Computed values

| Formula | Symmetry | Method | Result |
|---|---|---|---|
| GeMnNb | Pnma | DFT-r2SCAN | unit cell volume (Z = 4) 180.7 Å³ |
| AlO6Sb2Sc | C2/m | PET-OMat-S (machine-learned potential) | cell volume V (20 atoms) 257.5 Å³; volume per atom 12.87 Å³ |
| MgBi2O6 | C2/m | optB88-vdW | unit-cell volume (Z = 2) 252.1 Å³; volume per atom 14.01 Å³ |
| MoPtSe3Te | P3m1 | PBE+D3(BJ) | unit cell volume (6 atoms) 125.9 Å³; volume per atom 20.99 Å³ |
| WPI | P-6m2 | PBE+D3(BJ) | conventional cell volume (Z = 2) 118.1 Å³; volume per atom 19.68 Å³ |
| AgNi4Sn | F-43m | TM | cell volume V 310.4 Å³; number of formula units Z 4; volume per atom 12.93 Å³ |
| Sc2SSeTe | P21/m | rVV10 | cell volume 260.5 Å³; number of formula units Z 2 |
| Cs2O12S3Zn2 | P213 | DFT-HSE06 | cell volume V 1070 Å³; number of formula units Z 4 |
| InO4Sb | F-43m | SevenNet-0 (machine-learned potential) | unit cell volume (Z = 4) 727.7 Å³; volume per atom 30.32 Å³ |
| CaS2Sn | P4/mmm | vdW-DF-cx | cell volume (4 atoms) 95.21 Å³ |
| F5IO | I4 | HSE06+D3 | cell volume (14 atoms) 237.7 Å³ |
| Rb2S3TeZn3 | P21/c | HSEsol | unit cell volume (Z = 4) 931.0 Å³; volume per atom 25.86 Å³ |